Task: estimate the r²SCAN result for AgF8IrLi2 (space group Cmmm).
Answer: me*[001] 1.4 m_e and electron effective mass along b 14 m_e